CdZnO2 [R3m] by PBE+D3(BJ) -> unit cell volume (hexagonal axes) 171.1 Å³, number of formula units Z 3
Ba2TaTiO6 [Fm-3m] by SevenNet-l3i5 (machine-learned potential) -> unit cell volume 549.5 Å³, number of atoms in the cell 40
ZnB12C2 [R-3m] by DFT (PBEsol) -> unit cell volume (hexagonal axes, Z = 3) 345.4 Å³
B2 YRh by PET-OMAD-S (machine-learned potential) -> unit cell volume (2 atoms) 38.61 Å³
BeCu2SnTe4 [I-42m] by optB86b-vdW -> unit cell volume 434.4 Å³, number of formula units Z 2
PdO2F [C222_1] by DFT (r2SCAN) -> unit cell volume 183.9 Å³, number of formula units Z 4
PtPbSeTe [P4/mmm] by DFT (r2SCAN) -> unit cell volume 99.06 Å³, number of formula units Z 1
Co2Ni3 [R-3m] by DFT (r2SCAN) -> unit cell volume (hexagonal axes) 158.6 Å³, number of formula units Z 3